Formula & Symmetry & Theory & Result \\
\hline
MgHfZrIn & P2/m & DFT (r2SCAN) & cell volume 86.09 Å³; number of formula units Z 1 \\
Na2ScBiSe2S2 & P2/m & PET-MAD-S 1.6 (machine-learned potential) & cell volume 189.2 Å³; number of atoms in the cell 8 \\